Calculated properties

1. LaIr3Pt2 (space group P6/mmm, #191): r2SCAN meta-GGA second-order elastic constant C11 328 GPa, second-order elastic constant C12 172 GPa, second-order elastic constant C13 150 GPa, second-order elastic constant C33 441 GPa, second-order elastic constant C44 105 GPa
2. ordered In0.5Ga1.5O3 (space group Cm, #8): r2SCAN meta-GGA second-order elastic constant C44 30.1 GPa, second-order elastic constant C55 64.2 GPa, second-order elastic constant C66 80.7 GPa, second-order elastic constant C15 50.7 GPa, second-order elastic constant C25 39.3 GPa, second-order elastic constant C35 25.9 GPa
3. PdZn5 (space group Cmmm): r2SCAN meta-GGA second-order elastic constant C44 62.3 GPa, second-order elastic constant C55 72.5 GPa, second-order elastic constant C66 54.1 GPa
4. ordered K2CdSn0.5Ge0.5 (space group Amm2, #38): r2SCAN meta-GGA second-order elastic constant C11 26.8 GPa, second-order elastic constant C12 5.4 GPa, second-order elastic constant C13 15.6 GPa, second-order elastic constant C22 33.5 GPa, second-order elastic constant C23 6.0 GPa, second-order elastic constant C33 32.2 GPa
5. MgZrRhIn (space group F-43m, #216): r2SCAN meta-GGA second-order elastic constant C11 154 GPa, second-order elastic constant C12 109 GPa, second-order elastic constant C44 83.6 GPa
6. BaReH9 (barium nonahydridorhenate) (space group Cmcm, #63): r2SCAN meta-GGA second-order elastic constant C44 19.4 GPa, second-order elastic constant C55 22.2 GPa, second-order elastic constant C66 14.1 GPa
7. La2PdSn (space group Amm2): r2SCAN meta-GGA second-order elastic constant C11 85.0 GPa, second-order elastic constant C12 51.8 GPa, second-order elastic constant C13 43.8 GPa, second-order elastic constant C22 90.0 GPa, second-order elastic constant C23 46.9 GPa, second-order elastic constant C33 78.9 GPa
8. LaGaOS2 (space group Pbcm, #57): r2SCAN meta-GGA second-order elastic constant C44 49.2 GPa, second-order elastic constant C55 19.2 GPa, second-order elastic constant C66 48.6 GPa